DFT results

Task: estimate the HSE06 hybrid DFT result for Au4O3 (I4_1/amd).
Answer: volume of the conventional unit cell (28 atoms) 461.3 Å³

Task: estimate the r2SCAN meta-GGA result for LiTlO2 (R-3m).
Answer: unit cell volume (hexagonal axes, Z = 3) 143.0 Å³